Calculated properties

Calculations on MgNi₂Sb₂Ti (space group I4̄2d) with r²SCAN yield a maximum squared thickness-shear coupling factor of 0.2 %, a maximum effective transverse piezoelectric coefficient e_31,f of 0.17 C/m² and a maximum harvesting FOM (e_31,f)²/(ε_0ε_r) of 0.13 GPa. Calculations on NO₂Tl (space group P3₁21) with r²SCAN yield a maximum squared thickness-shear coupling factor of 1.3 %, a maximum effective transverse piezoelectric coefficient e_31,f of 0.24 C/m² and a maximum harvesting FOM (e_31,f)²/(ε_0ε_r) of 0.34 GPa. With r2SCAN+rVV10 and r2SCAN, we obtain for AsCdInS (space group R3m) a maximum squared thickness-shear coupling factor of 0.6 %, a maximum effective transverse piezoelectric coefficient e_31,f of 0.14 C/m² and a maximum harvesting FOM (e_31,f)²/(ε_0ε_r) of 0.2 GPa. Calculations on AlAs₆Nb₃O₂₄ (space group R3) with r²SCAN yield a maximum squared thickness-shear coupling factor of 0.2 %, a maximum effective transverse piezoelectric coefficient e_31,f of 0.15 C/m² and a maximum harvesting FOM (e_31,f)²/(ε_0ε_r) of 0.21 GPa. Calculations on InGeAsS (space group P3m1) with r2SCAN+rVV10 and r2SCAN yield a maximum squared thickness-shear coupling factor of 1.3 %, a maximum effective transverse piezoelectric coefficient e_31,f of 0.11 C/m² and a maximum harvesting FOM (e_31,f)²/(ε_0ε_r) of 0.17 GPa. Calculations on HgMg₄S₅ (space group R3m) with r²SCAN yield a maximum squared thickness-shear coupling factor of 5.9 %, a maximum effective transverse piezoelectric coefficient e_31,f of 0.44 C/m² and a maximum harvesting FOM (e_31,f)²/(ε_0ε_r) of 2.5 GPa. With r2SCAN+rVV10 and r2SCAN, we obtain for PtSeS (space group P3m1) a maximum squared thickness-shear coupling factor of 5.6 %, a maximum effective transverse piezoelectric coefficient e_31,f of 0.43 C/m² and a maximum harvesting FOM (e_31,f)²/(ε_0ε_r) of 1.4 GPa. Calculations on breathing pyrochlore Cr₄CuInS₈ with r2SCAN and PBEsol+U yield a maximum squared thickness-shear coupling factor of 0.3 %, a maximum effective transverse piezoelectric coefficient e_31,f of 0.14 C/m² and a maximum harvesting FOM (e_31,f)²/(ε_0ε_r) of 0.2 GPa. Calculations on O₈SnZr₃ (space group P4̄3m) with r²SCAN yield a maximum squared thickness-shear coupling factor of 29.6 %, a maximum effective transverse piezoelectric coefficient e_31,f of 3.63 C/m² and a maximum harvesting FOM (e_31,f)²/(ε_0ε_r) of 38.1 GPa. With r²SCAN, we obtain for zinc-blende OZn a maximum squared thickness-shear coupling factor of 11.8 %, a maximum effective transverse piezoelectric coefficient e_31,f of 0.93 C/m² and a maximum harvesting FOM (e_31,f)²/(ε_0ε_r) of 10.1 GPa. With r²SCAN, we obtain for BaF₅Ga (space group P2₁2₁2₁) a maximum squared thickness-shear coupling factor of 0.6 %, a maximum effective transverse piezoelectric coefficient e_31,f of 0.14 C/m² and a maximum harvesting FOM (e_31,f)²/(ε_0ε_r) of 0.2 GPa. With r²SCAN, we obtain for Bi2TiO5 (space group Cmc21) a maximum squared thickness-shear coupling factor of 5.1 %, a maximum effective transverse piezoelectric coefficient e_31,f of 1.64 C/m² and a maximum harvesting FOM (e_31,f)²/(ε_0ε_r) of 6.6 GPa. With r2SCAN+rVV10 and r2SCAN, we obtain for LaScSe₆Y₂ (space group R3) a maximum squared thickness-shear coupling factor of 0.9 %, a maximum effective transverse piezoelectric coefficient e_31,f of 0.26 C/m² and a maximum harvesting FOM (e_31,f)²/(ε_0ε_r) of 0.44 GPa. With r2SCAN+rVV10 and r2SCAN, we obtain for Au₂In₂SSe₃ (space group C2) a maximum squared thickness-shear coupling factor of 2.8 %, a maximum effective transverse piezoelectric coefficient e_31,f of 0.28 C/m² and a maximum harvesting FOM (e_31,f)²/(ε_0ε_r) of 0.7 GPa. Calculations on CsGeI3 (space group R3m) with r2SCAN+rVV10 and r2SCAN yield a maximum squared thickness-shear coupling factor of 14.5 %, a maximum effective transverse piezoelectric coefficient e_31,f of 0.20 C/m² and a maximum harvesting FOM (e_31,f)²/(ε_0ε_r) of 0.23 GPa. Calculations on Fe₂SSe (space group P4mm) with r2SCAN+rVV10 and HSE06 yield a maximum squared thickness-shear coupling factor of 0.1 %, a maximum effective transverse piezoelectric coefficient e_31,f of 0.10 C/m² and a maximum harvesting FOM (e_31,f)²/(ε_0ε_r) of 0.21 GPa. Calculations on B₂O₅Sn₂ (space group P1) with r²SCAN yield a maximum squared thickness-shear coupling factor of 2.6 %, a maximum effective transverse piezoelectric coefficient e_31,f of 0.42 C/m² and a maximum harvesting FOM (e_31,f)²/(ε_0ε_r) of 1.6 GPa. With r²SCAN, we obtain for Ag₂GeS₃SeSr (space group P1) a maximum squared thickness-shear coupling factor of 3.7 %, a maximum effective transverse piezoelectric coefficient e_31,f of 0.38 C/m² and a maximum harvesting FOM (e_31,f)²/(ε_0ε_r) of 1.0 GPa. With r²SCAN, we obtain for FeSeS (space group Pmn21) a maximum squared thickness-shear coupling factor of 0.0 %, a maximum effective transverse piezoelectric coefficient e_31,f of 0.28 C/m² and a maximum harvesting FOM (e_31,f)²/(ε_0ε_r) of 0.37 GPa. With r²SCAN, we obtain for BeN₂Sn (space group Pna2₁) a maximum squared thickness-shear coupling factor of 2.5 %, a maximum effective transverse piezoelectric coefficient e_31,f of 0.72 C/m² and a maximum harvesting FOM (e_31,f)²/(ε_0ε_r) of 4.7 GPa. Calculations on BiTeO4 (space group C2) with r²SCAN yield a maximum squared thickness-shear coupling factor of 36.5 %, a maximum effective transverse piezoelectric coefficient e_31,f of 3.73 C/m² and a maximum harvesting FOM (e_31,f)²/(ε_0ε_r) of 22.5 GPa. With r²SCAN, we obtain for BaHfO₉Si₃ (space group P6̄c2) a maximum squared thickness-shear coupling factor of 0.7 %, a maximum effective transverse piezoelectric coefficient e_31,f of 0.23 C/m² and a maximum harvesting FOM (e_31,f)²/(ε_0ε_r) of 0.7 GPa. Calculations on Ca2AlVO5 (space group Cm) with r2SCAN+U and HSE06 yield a maximum squared thickness-shear coupling factor of 2.1 %, a maximum effective transverse piezoelectric coefficient e_31,f of 0.86 C/m² and a maximum harvesting FOM (e_31,f)²/(ε_0ε_r) of 4.2 GPa.